Calculations on MnFeZn₄ (No. 123) (+1.6% uniaxial strain along [100]) with DFT (PBEsol) yield a lowest optical phonon frequency at Γ (imaginary shown as negative) of 77.46 cm^-1.
Calculations on molybdenum (Mo) (No. 191) with r2SCAN meta-GGA yield a lowest optical phonon frequency at Γ (imaginary shown as negative) of -218.3 cm^-1.
Calculations on BaAu₂Zn₂ (No. 139) with r2SCAN meta-GGA yield a lowest optical phonon frequency at Γ (imaginary shown as negative) of 53.00 cm^-1.
Calculations on Mg₂CuInSe₄ (No. 121) with r2SCAN meta-GGA yield a lowest optical phonon frequency at Γ (imaginary shown as negative) of 66.69 cm^-1, an average κL at 300 K of 6.819 W/m·K, a κ_lat ⊥ c at 300 K of 7.266 W/m·K and an isotopically pure lattice thermal conductivity κ_pure at 300 K, averaged over x, y and z of 6.942 W/m·K.
With r2SCAN meta-GGA, we obtain for Sr3SbBr3 (Pm-3m) a lowest optical phonon frequency at Γ (imaginary shown as negative) of 42.07 cm^-1, an average κL at 300 K of 2.079 W/m·K and an isotopically pure lattice thermal conductivity κ_pure at 300 K, averaged over x, y and z of 2.088 W/m·K.
With AM05, we obtain for La3ZrO (Pm-3m) a lowest optical phonon frequency at Γ (imaginary shown as negative) of 85.81 cm^-1.
Calculations on CaPdCuZn (No. 160) with PET-MAD-S 1.6 (machine-learned potential) yield a lowest optical phonon frequency at Γ (imaginary shown as negative) of 89.42 cm^-1.
Calculations on PN2F5 (P1) with rVV10 yield a lowest optical phonon frequency at Γ (imaginary shown as negative) of 18.17 cm^-1.